## Sr$_2$SnS$_4$ in Ama2
r²SCAN+rVV10 results
isochoric heat capacity (50 K): 56.0 J/(mol K)
isochoric heat capacity (100 K): 107.1 J/(mol K)
isochoric heat capacity (200 K): 149.1 J/(mol K)
isochoric heat capacity (298 K): 161.7 J/(mol K)
isochoric heat capacity (600 K): 171.5 J/(mol K)
isochoric heat capacity (1000 K): 173.6 J/(mol K)